First-principles data

MgB₂C₂ [Pnnm, #58]
functional: r2SCAN
rms atomic displacement of magnesium per Cartesian direction at 0 K: 0.053 angstrom
rms atomic displacement of boron per Cartesian direction at 0 K: 0.050 angstrom
rms atomic displacement of carbon per Cartesian direction at 0 K: 0.050 angstrom

Sr₃ScP₃ [Pnma, #62]
functional: r2SCAN+rVV10
rms atomic displacement of strontium per Cartesian direction at 0 K: 0.045 angstrom
rms atomic displacement of scandium per Cartesian direction at 0 K: 0.046 angstrom
rms atomic displacement of phosphorus per Cartesian direction at 0 K: 0.054 angstrom

Al2SbP [I-42d]
functional: r2SCAN+rVV10
rms atomic displacement of aluminum per Cartesian direction at 0 K: 0.053 angstrom
rms atomic displacement of antimony per Cartesian direction at 0 K: 0.038 angstrom
rms atomic displacement of phosphorus per Cartesian direction at 0 K: 0.049 angstrom

Mg₂Cr₃TiS₈ [R3̄m, #166]
functional: r2SCAN
rms atomic displacement of magnesium per Cartesian direction at 0 K: 0.057 angstrom
rms atomic displacement of chromium per Cartesian direction at 0 K: 0.043 angstrom
rms atomic displacement of titanium per Cartesian direction at 0 K: 0.047 angstrom
rms atomic displacement of sulfur per Cartesian direction at 0 K: 0.050 angstrom

NiSO₄ (nickel(II) sulfate) [Cmcm, #63]
functional: r2SCAN+U
rms atomic displacement of nickel per Cartesian direction at 0 K: 0.040 angstrom
rms atomic displacement of sulfur per Cartesian direction at 0 K: 0.038 angstrom
rms atomic displacement of oxygen per Cartesian direction at 0 K: 0.055 angstrom

Cs2CaH4 [I4/mmm]
functional: r2SCAN
rms atomic displacement of cesium per Cartesian direction at 0 K: 0.051 angstrom
rms atomic displacement of calcium per Cartesian direction at 0 K: 0.056 angstrom
rms atomic displacement of hydrogen per Cartesian direction at 0 K: 0.169 angstrom

Bi₂(SeO₄)(TeO₃)₂ [C2/c, #15]
functional: r2SCAN
rms atomic displacement of bismuth per Cartesian direction at 0 K: 0.035 angstrom
rms atomic displacement of tellurium per Cartesian direction at 0 K: 0.036 angstrom
rms atomic displacement of selenium per Cartesian direction at 0 K: 0.041 angstrom
rms atomic displacement of oxygen per Cartesian direction at 0 K: 0.068 angstrom

Ca2NBr [R-3m]
functional: r2SCAN
rms atomic displacement of calcium per Cartesian direction at 0 K: 0.048 angstrom
rms atomic displacement of nitrogen per Cartesian direction at 0 K: 0.061 angstrom
rms atomic displacement of bromine per Cartesian direction at 0 K: 0.046 angstrom

β-barium tetraborate
functional: r2SCAN
rms atomic displacement of barium per Cartesian direction at 0 K: 0.034 angstrom
rms atomic displacement of boron per Cartesian direction at 0 K: 0.049 angstrom
rms atomic displacement of oxygen per Cartesian direction at 0 K: 0.049 angstrom

Ho₃Ga₅O₁₂ garnet
functional: r2SCAN
rms atomic displacement of holmium per Cartesian direction at 0 K: 0.030 angstrom
rms atomic displacement of gallium per Cartesian direction at 0 K: 0.035 angstrom
rms atomic displacement of oxygen per Cartesian direction at 0 K: 0.052 angstrom

full-Heusler Ni₂MnSn
functional: r2SCAN
rms atomic displacement of nickel per Cartesian direction at 0 K: 0.049 angstrom
rms atomic displacement of manganese per Cartesian direction at 0 K: 0.043 angstrom
rms atomic displacement of tin per Cartesian direction at 0 K: 0.037 angstrom

NaLaSe2 [R-3m]
functional: r2SCAN+rVV10
rms atomic displacement of sodium per Cartesian direction at 0 K: 0.076 angstrom
rms atomic displacement of lanthanum per Cartesian direction at 0 K: 0.038 angstrom
rms atomic displacement of selenium per Cartesian direction at 0 K: 0.045 angstrom

ScRu₃C [Pm3̄m, #221]
functional: r2SCAN
rms atomic displacement of scandium per Cartesian direction at 0 K: 0.043 angstrom
rms atomic displacement of ruthenium per Cartesian direction at 0 K: 0.032 angstrom
rms atomic displacement of carbon per Cartesian direction at 0 K: 0.051 angstrom

Cs3BP2 [C2/c]
functional: r2SCAN+rVV10
rms atomic displacement of cesium per Cartesian direction at 0 K: 0.052 angstrom
rms atomic displacement of boron per Cartesian direction at 0 K: 0.069 angstrom
rms atomic displacement of phosphorus per Cartesian direction at 0 K: 0.069 angstrom

Li₄NH (lithium nitride hydride) [I4₁/a, #88]
functional: r2SCAN
rms atomic displacement of lithium per Cartesian direction at 0 K: 0.088 angstrom
rms atomic displacement of nitrogen per Cartesian direction at 0 K: 0.061 angstrom
rms atomic displacement of hydrogen per Cartesian direction at 0 K: 0.151 angstrom

Rb2MoO3(SeO3) [Pnma]
functional: r2SCAN
rms atomic displacement of rubidium per Cartesian direction at 0 K: 0.053 angstrom
rms atomic displacement of molybdenum per Cartesian direction at 0 K: 0.037 angstrom
rms atomic displacement of selenium per Cartesian direction at 0 K: 0.047 angstrom
rms atomic displacement of oxygen per Cartesian direction at 0 K: 0.068 angstrom

Cs₂SnF₆ (cesium hexafluorostannate) [P3̄m1, #164]
functional: r2SCAN
rms atomic displacement of cesium per Cartesian direction at 0 K: 0.048 angstrom
rms atomic displacement of tin per Cartesian direction at 0 K: 0.040 angstrom
rms atomic displacement of fluorine per Cartesian direction at 0 K: 0.074 angstrom

BaGe(AsO₄)₂ [C2/m, #12]
functional: r2SCAN
rms atomic displacement of barium per Cartesian direction at 0 K: 0.041 angstrom
rms atomic displacement of germanium per Cartesian direction at 0 K: 0.035 angstrom
rms atomic displacement of arsenic per Cartesian direction at 0 K: 0.034 angstrom
rms atomic displacement of oxygen per Cartesian direction at 0 K: 0.059 angstrom

GaAsO4 [I41md]
functional: r2SCAN
rms atomic displacement of gallium per Cartesian direction at 0 K: 0.035 angstrom
rms atomic displacement of arsenic per Cartesian direction at 0 K: 0.032 angstrom
rms atomic displacement of oxygen per Cartesian direction at 0 K: 0.050 angstrom

K₅ThF₉ [Cmc2₁, #36]
functional: r2SCAN
rms atomic displacement of potassium per Cartesian direction at 0 K: 0.063 angstrom
rms atomic displacement of thorium per Cartesian direction at 0 K: 0.032 angstrom
rms atomic displacement of fluorine per Cartesian direction at 0 K: 0.075 angstrom

CaRu₂O₆ [Pnma, #62]
functional: r2SCAN
rms atomic displacement of calcium per Cartesian direction at 0 K: 0.047 angstrom
rms atomic displacement of ruthenium per Cartesian direction at 0 K: 0.030 angstrom
rms atomic displacement of oxygen per Cartesian direction at 0 K: 0.054 angstrom

Hf (hafnium) [P6₃/mmc, #194]
functional: r2SCAN
rms atomic displacement of hafnium per Cartesian direction at 0 K: 0.033 angstrom

ErPO₄ (erbium orthophosphate) [I4₁/amd, #141]
functional: r2SCAN
rms atomic displacement of erbium per Cartesian direction at 0 K: 0.028 angstrom
rms atomic displacement of phosphorus per Cartesian direction at 0 K: 0.037 angstrom
rms atomic displacement of oxygen per Cartesian direction at 0 K: 0.055 angstrom

Y3RhO6 [R-3]
functional: r2SCAN
rms atomic displacement of yttrium per Cartesian direction at 0 K: 0.035 angstrom
rms atomic displacement of rhodium per Cartesian direction at 0 K: 0.030 angstrom
rms atomic displacement of oxygen per Cartesian direction at 0 K: 0.054 angstrom